Simulation summary

At the PBEsol+DMFT level, Co3Cu (Imm2) shows a theoretical E_g of 0.00 eV.

According to DFT (r2SCAN), the Cr8N (100) surface (P42/mnm) (film thickness 12.4 Å) has a theoretical E_g of 0.00 eV.

At the hybrid DFT (HSE06) level, CdO (F-43m) shows a theoretical E_g of 0.99 eV. Experimentally, CdO (Fm-3m) has an optical gap of 2.5 eV (direct).

At the DFT (r2SCAN) level, YbHgPb (P63/mmc) shows a theoretical E_g of 0.00 eV.